DFT results

## AgSO₄ [No. 82]
MACE-MPA-0 (machine-learned potential) results
remark: doubtful: it relaxed to a cell whose proportions differ from the given one's by over 8%
unit-cell volume (12 atoms): 189.1 Å³